Calculated properties

MnSn2F11 (C2)
functional: r2SCAN+U
nearest neighbours (Mn–F): 1.82 Å
nearest neighbours (Sn–F): 1.89 Å

Zr2BS (R-3m)
functional: r²SCAN
nearest neighbours (Zr–B): 2.41 Å
nearest neighbours (Zr–S): 2.69 Å

WMnCo (Imma)
functional: r²SCAN
nearest neighbours (Mn–Mn): 2.34 Å
nearest neighbours (Mn–Co): 2.36 Å
nearest neighbours (W–Co): 2.76 Å

CuPO4 (P21/c)
functional: r²SCAN
nearest neighbours (P–O): 1.53 Å
nearest neighbours (Cu–O): 1.82 Å

FeNi2RhN (P4/mmm)
functional: r²SCAN
nearest neighbours (Ni–N): 1.87 Å
nearest neighbours (Fe–N): 1.93 Å
nearest neighbours (Fe–Rh): 2.65 Å

La6Cu8P8O3 (C222)
functional: r²SCAN
nearest neighbours (P–P): 2.29 Å
nearest neighbours (La–O): 2.32 Å
nearest neighbours (Cu–P): 2.35 Å
nearest neighbours (La–P): 3.06 Å

GdSeAt (Pmmn)
functional: r2SCAN+rVV10
nearest neighbours (Gd–Se): 2.86 Å
nearest neighbours (Gd–At): 3.15 Å

Co3Ge2 (Cmcm)
functional: r²SCAN
nearest neighbours (Co–Ge): 2.36 Å